Q: What does r²SCAN+rVV10 give for Ag3BiTe4 (space group Pmn21) (remark: metallic, and in good metals electrons carry most of the heat)?
A: The bulk over shear modulus is 6.44, the longitudinal sound speed is 2.74 km/s, the transverse sound speed is 0.98 km/s, the mean sound speed is 1.12 km/s, the Debye temperature is 103 K and the minimum lattice thermal conductivity is 0.25 W/(m K).